Crystal & Symmetry & Case & Theory & Result \\
\hline
tetragonal Au1 Hf1 Ir1 Sc1 & P4mm, #99 & - & r²SCAN & average QTAIM atomic volume of Sc 10.5 Å³; average QTAIM atomic volume of Hf 13.0 Å³; average QTAIM atomic volume of Ir 24.5 Å³; average QTAIM atomic volume of Au 24.9 Å³ \\
Hf3Rh2PdGaAl2 & Amm2 & - & r²SCAN & abs(CQ) for Al 4.95 MHz; maximum aluminum nuclear quadrupole resonance (NQR) frequency 1.43 MHz \\
2D heterostructure GaSe/PdSe₂ & - & - & HSE06 with r²SCAN's spin-orbit shift & theoretical band gap of PdSe₂ 2.252 eV; theoretical band gap of GaSe 2.983 eV \\
tetragonal Ni8 W1 (001) surface & I4/mmm, #139 & 3.5-Å-thick slab & r²SCAN & average nearest-neighbor distance 2.394 Å; film thickness t from the outermost nuclear positions 1.764 Å; shortest interatomic contact 2.370 Å \\
Si₁₋ₓGeₓ (x = 0.373) & Fd3̄m, #227 & random solid solution & r²SCAN & cell volume per atom 21.0 Å³ per atom \\
CaZn2N2 & P-3m1 & - & r²SCAN shifted to the HSE06 gap & ordinary index no at 589 nm (E ⊥ c) 2.72; c-axis refractive index at 589 nm 2.88 \\
monoclinic Al1 K1 O7 P2 & P2₁/c, #14 & - & r²SCAN & elastic stiffness C44 37.0 GPa; elastic stiffness C55 49.8 GPa; elastic stiffness C66 67.9 GPa; elastic stiffness C15 -0.8 GPa; elastic stiffness C25 7.3 GPa; elastic stiffness C35 -3.6 GPa \\
monoclinic Cs2 F7 Np1 & C2/c, #15 & - & r²SCAN+U & net spin moment 0.20 μ_B/atom \\
elpasolite-type K₂LiFeF₆ & - & O_F, sublattice concentration 1/24 & HSE06 & unit cell dimension a 8.052 Å; average of the 2 shortest interatomic distances from the doping site 2.085 Å; relative change in mean atomic volume -0.290 % \\
orthorhombic La3 Pd4 Si4 & Immm, #71 & - & r²SCAN & maximum ρλ over the transport axes 28.0 ×10⁻¹⁶ Ω m² \\
monoclinic O8 Tl1 V3 & P2₁/m, #11 & temperature: 300 & Boltzmann equation in r²SCAN+U & orientation-averaged phonon thermal conductivity at T = 300 K from r²SCAN+U Boltzmann transport calculations 1.10 W/(m K); κ_lat along the lowest-conductivity axis (T = 300 K, BTE, r²SCAN+U) 0.47 W/(m K); ratio of maximum to minimum directional lattice thermal conductivity at 300 K from the Boltzmann transport equation with r2SCAN+U 3.07; mean phonon Γ/ω (r2SCAN+U, 300 K) 3.5 %; fraction of the lattice thermal conductivity from wave-like tunneling at 300 K in r2SCAN with a Hubbard U correction 30 % \\
orthorhombic Cd1 Sb2 Yb2 & Cmc2₁, #36 & electrons in the conduction band & HSE06 with spin–orbit coupling & thermopower at 900 K for a doping level of 1e+18 cm⁻³ -26 uV/K; thermopower at 900 K for a doping level of 1e+19 cm⁻³ -30 uV/K; thermopower at 900 K for a doping level of 1e+20 cm⁻³ -61 uV/K \\